Simulation summary

We ran PET-OMat-S (machine-learned potential) on Ti$_{3}$Co [P6$_{3}$/mmc, No. 194] and found that its unit-cell volume (Z = 2) is 121.5 Å³.
When SrCu$_{2}$(BO$_{3}$)$_{2}$ [I$\bar{4}$2m, No. 121] is calculated with r²SCAN+U, the unit-cell volume is 540.3 Å³ and the number of formula units Z is 4.
We ran HSEsol on tetragonal Zn₄CuCaBaGe₃ [P4̄m2, no. 115] and found that its unit-cell volume (Z = 2) is 388.1 Å³ and its volume per atom is 19.41 Å³.
We ran DFT-r2SCAN on Cr4Ga [I4/m] and found that its unit-cell volume (Z = 2) is 117.9 Å³.
We ran PET-OMAD-S (machine-learned potential) on AuCd-type NbPt and found that its unit-cell volume (Z = 2) is 63.65 Å³.
When IrAl$_{3}$ [Pm$\bar{3}$m, No. 221] is calculated with PET-OMAD-S (machine-learned potential), the unit-cell volume (Z = 1) is 57.16 Å³.
We ran DFT-r2SCAN on ScTe [P$\bar{6}$m2, No. 187] and found that its unit-cell volume is 50.98 Å³ and its number of atoms in the cell is 2.
We ran DFT-r2SCAN on CaCu$_{5}$Al$_{2}$ [Immm, No. 71] and found that its unit-cell volume (16 atoms) is 249.9 Å³.